Within vdW-DF2, monoclinic In2ScAlO6 (space group C2/m, #12) is found to have a unit cell volume of 238.4 Å³, a number of atoms in the cell of 20 and a volume per atom of 11.92 Å³.

Within DFT-PBEsol, cubic Al4AsN3 (space group P-43m, #215) is found to have a conventional cell volume (8 atoms) of 104.3 Å³ and a volume per atom of 13.04 Å³.

Within DFT-PBE, trigonal ordered Mg0.5Zn0.5O (space group P3m1, #156) is found to have a cell volume of 49.11 Å³, a number of atoms in the cell of 4 and a volume per atom of 12.28 Å³.

Within PET-OMat-S (machine-learned potential), tetragonal AgNa2N (space group P4/mmm, #123) is found to have a volume of the conventional unit cell of 96.20 Å³ and a number of formula units Z of 1.

Within mBEEF, LaYAuGe (space group Amm2) is found to have a volume of the unit cell (Z = 2) of 205.0 Å³ and a volume per atom of 25.63 Å³.

Within DFT (LDA), trigonal BaRhPO6 (space group P312, #149) (remark: doubtful) is found to have a unit cell volume (9 atoms) of 117.4 Å³.

Within MACE-MPA-0+D3(BJ) (machine-learned potential), CdHgS2 (space group P-4m2) is found to have a cell volume of 102.8 Å³ and a number of formula units Z of 1.

cubic Na2NiH6 (space group Fm-3m, #225) was studied in DFT-r2SCAN, where its volume of the unit cell (36 atoms) equals 347.8 Å³.

Within DFT-r2SCAN, K2Pt8Zn (space group R-3m) is found to have a cell volume (hexagonal axes) of 1746 Å³, a number of atoms in the cell of 99 and a volume per atom of 17.64 Å³.

Within HISS+SOC, monoclinic LiScPt (space group P21/m, #11) is found to have a unit cell volume (Z = 2) of 101.4 Å³.

tetragonal Sc2CuO4 (space group P4/ncc, #130) was studied in DFT-PBEsol (remark: not the ground state), where its unit cell volume (Z = 4) equals 309.0 Å³ and its volume per atom equals 11.04 Å³.

monoclinic PbGaNbO5 (space group C2/c, #15) was studied in DFT-r2SCAN, where its conventional cell volume (32 atoms) equals 443.8 Å³.

Within r2SCAN+rVV10, trigonal TaNbCSe2 (space group P3m1, #156) is found to have a conventional cell volume (Z = 1) of 87.33 Å³.

Within r2SCAN+rVV10, K2CdO2 (space group I4/mmm) is found to have a unit cell volume of 207.7 Å³ and a number of formula units Z of 2.

tetragonal HfFeRhIn (space group P-42m, #111) was studied in MACE-MPA-0 (machine-learned potential), where its conventional cell volume (Z = 4) equals 259.9 Å³.

trigonal GaAlSe3 (space group P-3m1, #164) was studied in r2SCAN+rVV10, where its unit cell volume (10 atoms) equals 232.6 Å³ and its volume per atom equals 23.26 Å³.

orthorhombic IrSiTe (space group Pbca, #61) was studied in DFT-r2SCAN, where its conventional cell volume equals 460.3 Å³, its number of formula units Z equals 8 and its volume per atom equals 19.18 Å³.

Within DFT-r2SCAN, tetragonal YSbSe (space group P4/nmm, #129) is found to have a cell volume V of 152.5 Å³ and a number of formula units Z of 2.

Within SCAN+rVV10, trigonal TlNiGaF6 (space group P312, #149) is found to have a volume of the conventional unit cell of 139.9 Å³ and a number of atoms in the cell of 9.

orthorhombic MoPtPd (space group Imm2, #44) was studied in DFT-PBEsol, where its unit-cell volume equals 88.13 Å³, its number of atoms in the cell equals 6 and its volume per atom equals 14.69 Å³.

Within DFT-r2SCAN, orthorhombic YNiGa3Al (space group Cmcm, #63) is found to have a unit-cell volume (Z = 4) of 402.0 Å³.

Within DFT-PBEsol, orthorhombic Sr4TaNbN2O6 (space group Amm2, #38) is found to have a unit cell volume of 409.2 Å³ and a number of formula units Z of 2.

orthorhombic YLu2Au5 (space group Amm2, #38) was studied in DFT-r2SCAN, where its unit cell volume equals 341.6 Å³, its number of atoms in the cell equals 16 and its volume per atom equals 21.35 Å³.

Within PET-OMat-S+D3(BJ) (machine-learned potential), monoclinic ZnIn4Sb4Se (space group Cm, #8) (remark: doubtful) is found to have a unit cell volume (Z = 2) of 656.2 Å³ and a volume per atom of 32.81 Å³.